DFT results

When ErTiGe in No. 129 is calculated with r²SCAN, harmonic, at constant volume, the harmonic vibrational heat capacity at 298 K calculated with r2SCAN is 70.8 J/(mol K).
When Er2FeGa8 in No. 123 is calculated with r2SCAN meta-GGA, the energy above the convex hull is 10 meV per atom, the N(EF) is 0.32 per eV per atom, the Sommerfeld parameter γ from the bare DOS at EF is 8.4 mJ/(mol K²), the theoretical density is 8.13 g/cc and the total magnetization excluding 4f moments is 0.00 μB per formula unit.
When HfZrTi2Al3 in No. 38 is calculated with PBEsol+DMFT, the linear specific heat coefficient γ is 10.976 mJ/(mol K²).
When Cs2RbPaSe4 in No. 10 is calculated with r²SCAN+rVV10, the S_vib at 50 K is 84.8 J/(mol K), the S_vib at 100 K is 183.2 J/(mol K), the S_vib at 200 K is 307.2 J/(mol K), the S_vib at 298 K is 384.0 J/(mol K), the S_vib at 600 K is 522.4 J/(mol K) and the S_vib at 1000 K is 624.0 J/(mol K).
We ran r2SCAN meta-GGA on Hf2Zn2Ga in No. 65 and found that its energy above the convex hull is 71 meV per atom, its cohesive energy is 4.05 eV atom⁻¹, its N(EF) is 0.39 per eV per atom, its Sommerfeld parameter γ from the bare DOS at EF is 4.55 mJ/(mol K²), its theoretical density is 10.87 g/cc and its formation enthalpy with spin-orbit coupling is -0.342 eV atom⁻¹.
We ran r2SCAN meta-GGA on Rb3(CO3)F in No. 167 and found that its constant-volume heat capacity (Cv, 50 K) is 70.4 J/(mol K), its constant-volume heat capacity (Cv, 100 K) is 115.2 J/(mol K), its constant-volume heat capacity (Cv, 200 K) is 143.2 J/(mol K), its constant-volume heat capacity (Cv, 298 K) is 156.8 J/(mol K), its constant-volume heat capacity (Cv, 600 K) is 180.0 J/(mol K) and its constant-volume heat capacity (Cv, 1000 K) is 190.4 J/(mol K).
We ran PBEsol+DMFT on a sheet of Ti2PSe2 and found that its linear specific heat coefficient γ is 5.260 mJ/(mol K²).
We ran r2SCAN meta-GGA on L12 TiPd3 in No. 221 and found that its energy above the convex hull is 9 meV per atom, its cohesive energy is 4.90 eV atom⁻¹, its N(EF) is 0.30 per eV per atom, its Sommerfeld parameter γ from the bare DOS at EF is 2.88 mJ/(mol K²) and its theoretical density is 10.33 g/cc.
When Ti3Te4 in No. 166 is calculated with PBEsol+DMFT, the linear specific heat coefficient γ is 52.570 mJ/(mol K²).
When NbPt7 in No. 2 is calculated with PBEsol+DMFT, the linear specific heat coefficient γ is 13.808 mJ/(mol K²).
We ran harmonic phonons (r²SCAN+U, with PBEsol+U's Born charges) on Rb2NpO4 in I4/mmm and found that its ratio of upper to lower edge of the lowest phonon band gap (r2SCAN+U, 1 if no gap) is 1.07, its r2SCAN+U ZPE is 45.9 meV per atom, its lattice vibrational entropy at 298 K from r²SCAN+U harmonic phonons is 207.9 J/(mol K) and its phonon heat capacity at 298 K in the harmonic approximation (r2SCAN+U) is 150.5 J/(mol K).
We ran r2SCAN meta-GGA on Mg2NiIrAs2 in Ibam and found that its energy above the convex hull is 91 meV per atom, its cohesive energy is 3.94 eV atom⁻¹, its N(EF) is 0.36 per eV per atom, its Sommerfeld parameter γ from the bare DOS at EF is 5.16 mJ/(mol K²), its theoretical density is 7.64 g/cc and its formation enthalpy with spin-orbit coupling is -0.447 eV atom⁻¹.
When ScYAl2N4 in No. 10 is calculated with DFT (PBEsol), the softest optical mode frequency at q = 0 (negative if unstable) is 120.9 cm^-1, the average linear thermal expansion coefficient at 300 K is 8.944 10⁻⁶/K, the thermodynamic Grüneisen parameter γth at 300 K is 1.955, the Cp (300 K) is 151.68 J/(mol K) and the 298.15 K entropy is 124.88 J/(mol K).
We ran r2SCAN meta-GGA on ZrNi4Sn in No. 216 and found that its energy above the convex hull is 29 meV per atom, its cohesive energy is 4.95 eV atom⁻¹, its N(EF) is 0.83 per eV per atom, its Sommerfeld parameter γ from the bare DOS at EF is 11.70 mJ/(mol K²), its theoretical density is 9.11 g/cc and its formation enthalpy with spin-orbit coupling is -0.358 eV atom⁻¹.
We ran r2SCAN meta-GGA on Hf4TiRh5 in No. 123 and found that its energy above the convex hull is 80 meV per atom, its cohesive energy is 6.58 eV atom⁻¹, its N(EF) is 0.88 per eV per atom, its Sommerfeld parameter γ from the bare DOS at EF is 20.8 mJ/(mol K²), its theoretical density is 12.67 g/cc and its formation enthalpy with spin-orbit coupling is -0.854 eV atom⁻¹.
We ran r²SCAN+rVV10 on La6AlTe2 in P-62m and found that its energy above the convex hull is 35 meV per atom, its cohesive energy is 4.70 eV atom⁻¹, its N(EF) is 0.74 per eV per atom, its Sommerfeld parameter γ from the bare DOS at EF is 15.75 mJ/(mol K²), its theoretical density is 6.40 g/cc and its formation enthalpy with spin-orbit coupling is -0.902 eV atom⁻¹.
When In4SbTe3 in No. 139 is calculated with r²SCAN+rVV10, the energy above the convex hull is 42 meV per atom, the cohesive energy is 2.95 eV atom⁻¹, the N(EF) is 0.33 per eV per atom, the Sommerfeld parameter γ from the bare DOS at EF is 6.24 mJ/(mol K²), the theoretical density is 6.89 g/cc and the formation enthalpy with spin-orbit coupling is -0.333 eV atom⁻¹.
We ran r2SCAN meta-GGA on La2YIn3 in No. 123 and found that its energy above the convex hull is 18 meV per atom, its cohesive energy is 3.83 eV atom⁻¹, its N(EF) is 0.47 per eV per atom, its Sommerfeld parameter γ from the bare DOS at EF is 6.60 mJ/(mol K²) and its theoretical density is 6.69 g/cc.
When Au10In3 with 2 of 20 Au atoms replaced by Fe and 2 of 6 In atoms by Pb is calculated with r2SCAN meta-GGA (remark: it fails the test of stability), the excess volume relative to the pure elements is -2.55 %, the ΔHf is -0.0316 eV/atom and the reaction energy for formation from competing phases is 0.070 eV/atom.
When V2Sn in I4/mmm is calculated with PET-OMAD-S (machine-learned potential), the softest optical mode frequency at q = 0 (negative if unstable) is 179.5 cm^-1, the average linear thermal expansion coefficient at 300 K is 9.594 10⁻⁶/K, the thermodynamic Grüneisen parameter γth at 300 K is 1.731, the Cp (300 K) is 70.59 J/(mol K) and the 298.15 K entropy is 88.89 J/(mol K).
When Ca2Pd3AuGa4 in No. 115 is calculated with r2SCAN meta-GGA, the energy above the convex hull is 45 meV per atom, the cohesive energy is 3.84 eV atom⁻¹, the N(EF) is 0.50 per eV per atom, the Sommerfeld parameter γ from the bare DOS at EF is 11.7 mJ/(mol K²), the theoretical density is 7.56 g/cc and the formation enthalpy with spin-orbit coupling is -0.715 eV atom⁻¹.
We ran r2SCAN meta-GGA on MgSn in No. 59 and found that its energy above the convex hull is 125 meV per atom, its cohesive energy is 2.56 eV atom⁻¹, its N(EF) is 0.31 per eV per atom, its Sommerfeld parameter γ from the bare DOS at EF is 1.48 mJ/(mol K²), its theoretical density is 4.91 g/cc and its formation enthalpy with spin-orbit coupling is -0.070 eV atom⁻¹.
We ran r2SCAN meta-GGA on HfPdAu in No. 12 and found that its energy above the convex hull is 12 meV per atom, its cohesive energy is 5.42 eV atom⁻¹, its N(EF) is 0.31 per eV per atom, its Sommerfeld parameter γ from the bare DOS at EF is 2.19 mJ/(mol K²), its theoretical density is 15.19 g/cc and its formation enthalpy with spin-orbit coupling is -0.815 eV atom⁻¹.
We ran r²SCAN+rVV10 on CrVS4 in P-6m2 and found that its S_vib at 50 K is 6.6 J/(mol K), its S_vib at 100 K is 27.6 J/(mol K), its S_vib at 200 K is 83.4 J/(mol K), its S_vib at 298 K is 130.2 J/(mol K), its S_vib at 600 K is 226.2 J/(mol K) and its S_vib at 1000 K is 300.6 J/(mol K).
We ran r2SCAN meta-GGA on Hf3Mn2Si4 in No. 12 and found that its energy above the convex hull is 110 meV per atom, its cohesive energy is 5.51 eV atom⁻¹, its N(EF) is 0.49 per eV per atom, its Sommerfeld parameter γ from the bare DOS at EF is 10.35 mJ/(mol K²), its theoretical density is 8.92 g/cc and its formation enthalpy with spin-orbit coupling is -0.595 eV atom⁻¹.
We ran PBEsol+DMFT on VPd3 in No. 166 and found that its linear specific heat coefficient γ is 73.44 mJ/(mol K²).
We ran PET-MAD, harmonic, on a structure that the potential relaxed and DFT didn't on Ag2Mg2SiO5 in Ama2 and found that its first phononic band gap edge ratio from a machine-learned interatomic potential (upper/lower, 1 when there is no gap) is 1.26, its EZP (ML potential) is 70.6 meV per atom and its MLIP vibrational entropy S_vib at 298 K is 215 J/(mol K).
We ran r2SCAN meta-GGA on Pt3In2Sn in Cmcm and found that its energy above the convex hull is 0.0 meV per atom, its cohesive energy is 4.82 eV atom⁻¹, its N(EF) is 0.34 per eV per atom, its Sommerfeld parameter γ from the bare DOS at EF is 4.86 mJ/(mol K²), its theoretical density is 12.74 g/cc and its formation enthalpy with spin-orbit coupling is -0.598 eV atom⁻¹.
We ran r2SCAN meta-GGA on Ti4CoGe in P4/mcc and found that its energy above the convex hull is 105 meV per atom, its cohesive energy is 4.92 eV atom⁻¹, its N(EF) is 1.23 per eV per atom, its Sommerfeld parameter γ from the bare DOS at EF is 17.46 mJ/(mol K²) and its theoretical density is 5.73 g/cc.
We ran PET-OMAD-S (machine-learned potential) on Mg2SeTe in No. 156 and found that its 298.15 K entropy is 148.40 J/(mol K).
When AgHg2BSe4 in I-4 is calculated with r²SCAN, harmonic, the upper-to-lower edge frequency ratio of the lowest phonon band gap (r2SCAN, 1 if no gap) is 1.11, the vibrational zero-point energy at the r²SCAN level is 30.4 meV per atom and the r2SCAN phonon entropy Sph(298 K) is 338.4 J/(mol K).
We ran PBEsol+DMFT on CoCu3 in I4/mmm and found that its linear specific heat coefficient γ is 87.20 mJ/(mol K²).